[mBEEF] rhombohedral Sn2SeS3 (#166): volume of the conventional unit cell (hexagonal axes) = 897.1 Å³, number of formula units Z = 6, volume per atom = 24.92 Å³